InAlS3 (R32) by PBE+D3 => unit-cell volume (hexagonal axes) 591.9 Å³, number of formula units Z 6
Be2ZnBaO4 (P-62c, #190) by r²SCAN => cell volume (Z = 2) 193.0 Å³
YCuZn12 (Fm-3c) by LDA => unit cell volume (112 atoms) 1587 Å³
In2AlGaP4 (Pm) by PBE+D3(BJ) => unit-cell volume 182.3 Å³, number of atoms in the cell 8, volume per atom 22.79 Å³
Co2VGa (Fm-3m) by optB88-vdW => unit-cell volume (Z = 4) 190.2 Å³
TaPbNO2 (P4/mmm, #123) by PBEsol => conventional cell volume 66.19 Å³, number of atoms in the cell 5, volume per atom 13.24 Å³
HgRhF6 (R-3) by PBEsol => conventional cell volume (hexagonal axes) 336.9 Å³, number of formula units Z 3, volume per atom 14.04 Å³
PdInPb (Ima2) by OFR2 => unit-cell volume (Z = 4) 256.5 Å³
In7P2As3Sb2 (R3m, #160) by r²SCAN => unit cell volume (hexagonal axes, 42 atoms) 1241 Å³, volume per atom 29.55 Å³
SnCuPdHf (F-43m, #216) by PBEsol => volume of the conventional unit cell 267.1 Å³, number of formula units Z 4
Na2GeO3 (Cmc21, #36) by r²SCAN => cell volume (24 atoms) 329.8 Å³
ZrSPo (Pnma, #62) by HSE06+D3(BJ) => unit cell volume 313.5 Å³, number of atoms in the cell 12
Sc4Sb3 (I-43d) by r²SCAN+rVV10 => cell volume V (28 atoms) 654.6 Å³
Ti5ScN4 (C2/m, #12) by r²SCAN => unit cell volume (20 atoms) 233.2 Å³
half-Heusler CuMgSb by r²SCAN => cell volume V (12 atoms) 236.3 Å³, volume per atom 19.69 Å³
C21H15NO3 (P-1, #2) by r²SCAN+rVV10 => volume of the unit cell 739.2 Å³, number of formula units Z 2
In5PAs3Sb (Cm, #8) by PBEsol => unit cell volume 576.5 Å³, number of formula units Z 2
AlInScMg (Pmmm, #47) by AM05 => volume of the unit cell 79.23 Å³, number of atoms in the cell 4, volume per atom 19.81 Å³
LiSbO2 (R-3m) by MACE-MPA-0 (machine-learned potential) => unit cell volume (hexagonal axes, 12 atoms) 156.2 Å³
Y4P2Se3 (P-6m2, #187) by TPSS => conventional cell volume (Z = 1) 243.0 Å³
AlNb2 (I4/mmm, #139) by HSE06 => unit cell volume (6 atoms) 103.9 Å³, volume per atom 17.32 Å³
BiBa2Rb3I4 (P63/mmc, #194) by r²SCAN => conventional cell volume (20 atoms) 995.8 Å³, volume per atom 49.79 Å³
gamma-Ge2SiN4 by PET-OMat-S (machine-learned potential) => unit cell volume (Z = 8) 538.0 Å³
GaSiSn2Bi2 (Pm, #6) by PBEsol => volume of the unit cell 146.9 Å³, number of atoms in the cell 6, volume per atom 24.48 Å³